compound & symmetry & functional & result \\
\hline
In2 S1 Sn1 & I4̄2d, tetragonal & r2SCAN meta-GGA & volume of the unit cell (Z = 4) 497.1 Å³ \\
Hg1 Mn3 S1 Se1 Te2 & P3m1, trigonal & DFT (PBEsol) & volume of the unit cell 217.9 Å³; number of formula units Z 1 \\
Bi2 Pd1 Sn1 & Cmmm, orthorhombic & DFT-LDA & volume of the unit cell 210.5 Å³; number of formula units Z 2 \\
Li1 Nd1 O6 Ti2 & Pmc2₁, orthorhombic & r2SCAN meta-GGA & volume of the unit cell 225.0 Å³; number of atoms in the cell 20 \\
Bi1 Hf4 S3 & P6̄m2, hexagonal & r2SCAN meta-GGA & volume of the unit cell 150.7 Å³; number of atoms in the cell 8 \\
wurtzite HgSe & - & optB88-vdW & volume of the unit cell (Z = 2) 124.9 Å³; volume per atom 31.22 Å³ \\
At2 Cl1 Y1 & R3m, rhombohedral & r2SCAN+D3(BJ) & volume of the unit cell (hexagonal axes) 435.2 Å³; number of formula units Z 3; volume per atom 36.27 Å³ \\
Mn1 P1 Rb1 & P4/nmm, tetragonal & MACE-MPA-0 (machine-learned potential) & volume of the unit cell (6 atoms) 165.5 Å³; volume per atom 27.59 Å³ \\
Na2 Pd3 & Immm, orthorhombic & HSE06 hybrid DFT & volume of the unit cell 206.1 Å³; number of atoms in the cell 10; volume per atom 20.61 Å³ \\
Pt6 Se5 Te1 & R32, rhombohedral & MACE-MPA-0 (machine-learned potential) & volume of the unit cell (hexagonal axes, Z = 3) 722.3 Å³ \\
La1 Pd2 Sb1 & R3̄m, rhombohedral & r2SCAN meta-GGA & volume of the unit cell (hexagonal axes) 268.9 Å³; number of formula units Z 3 \\
Ni4SnGeO8 & Immm & r2SCAN+U & volume of the unit cell 300.7 Å³; number of formula units Z 2 \\